| compound | space group | method | heat capacity at constant pressure at 300 K by r2SCAN [J/(mol K)] |
|---|---|---|---|
| Mg2GeO4 | Fd-3m | r²SCAN, quasi-harmonic to first order, at constant pressure, with the electrons' part, if any | 124.6 |